Computed values

crystal; space group; case; functional; result
tetragonal BaRu2B2; No. 139; Ru-99 Mossbauer data; r2SCAN meta-GGA; "isomer shift at Ru nuclei with respect to a metallic Ru absorber -0.12 mm/s; Ru quadrupole coupling constant 1.29 mm/s; electric field gradient Vzz at Ru 16.7 ×10²¹ V/m²; quadrupole asymmetry parameter for ruthenium 0.00"
Sc3Ru2Ir; P4/mmm; 99Ru Mössbauer spectrum; r2SCAN meta-GGA; "isomer shift at Ru nuclei with respect to a metallic Ru absorber -0.12 mm/s; Ru quadrupole coupling constant 0.04 mm/s; electric field gradient Vzz at Ru 0.46 ×10²¹ V/m²; quadrupole asymmetry parameter for ruthenium 0.00"
Sr2EuRuO6; P21/c; 99Ru Mössbauer spectrum; r2SCAN meta-GGA; "isomer shift at Ru nuclei with respect to a metallic Ru absorber 0.07 mm/s; Ru quadrupole coupling constant -0.08 mm/s; electric field gradient Vzz at Ru -1.06 ×10²¹ V/m²; quadrupole asymmetry parameter for ruthenium 0.32"
TiFeRuGa; I-4m2; 99Ru Mössbauer spectrum; r2SCAN meta-GGA; "isomer shift at Ru nuclei with respect to a metallic Ru absorber -0.25 mm/s; Ru quadrupole coupling constant 0.05 mm/s; electric field gradient Vzz at Ru 0.68 ×10²¹ V/m²; quadrupole asymmetry parameter for ruthenium 0.00"
hexagonal Mg3Ru2CuSn3; No. 189; Ru-99 Mossbauer data; r2SCAN meta-GGA; "isomer shift at Ru nuclei with respect to a metallic Ru absorber -0.68 mm/s; Ru quadrupole coupling constant 0.53 mm/s; electric field gradient Vzz at Ru 6.82 ×10²¹ V/m²; quadrupole asymmetry parameter for ruthenium 0.00"
orthorhombic V4CrRu; No. 65; Ru-99 Mossbauer data; r2SCAN meta-GGA; "isomer shift at Ru nuclei with respect to a metallic Ru absorber 0.31 mm/s; Ru quadrupole coupling constant 0.09 mm/s; electric field gradient Vzz at Ru 1.15 ×10²¹ V/m²; quadrupole asymmetry parameter for ruthenium 0.99"
orthorhombic CaRuIn4; No. 51; Ru-99 Mossbauer data; r2SCAN meta-GGA; "isomer shift at Ru nuclei with respect to a metallic Ru absorber -0.56 mm/s; Ru quadrupole coupling constant 0.33 mm/s; electric field gradient Vzz at Ru 4.24 ×10²¹ V/m²; quadrupole asymmetry parameter for ruthenium 0.20"
BaRuB; P4/nmm; 99Ru Mössbauer spectrum; r²SCAN+rVV10; "isomer shift at Ru nuclei with respect to a metallic Ru absorber -0.12 mm/s; Ru quadrupole coupling constant 1.33 mm/s; quadrupole asymmetry parameter for ruthenium 0.00"
tetragonal SrTaRuAs2; No. 119; Ru-99 Mossbauer data; r2SCAN meta-GGA; "isomer shift at Ru nuclei with respect to a metallic Ru absorber -0.50 mm/s; Ru quadrupole coupling constant 0.78 mm/s; electric field gradient Vzz at Ru 10.1 ×10²¹ V/m²; quadrupole asymmetry parameter for ruthenium 0.00"
monoclinic Bi5Ru2O12; No. 12; Ru-99 Mossbauer data; r2SCAN meta-GGA; "isomer shift at Ru nuclei with respect to a metallic Ru absorber -0.17 mm/s; Ru quadrupole coupling constant -0.10 mm/s; electric field gradient Vzz at Ru -1.29 ×10²¹ V/m²; quadrupole asymmetry parameter for ruthenium 0.78"
cubic Ba2InRuO6; No. 225; Ru-99 Mossbauer data; r2SCAN meta-GGA; "isomer shift at Ru nuclei with respect to a metallic Ru absorber 0.01 mm/s; Ru quadrupole coupling constant 0.00 mm/s; electric field gradient Vzz at Ru -0.011 ×10²¹ V/m²; quadrupole asymmetry parameter for ruthenium 0.00"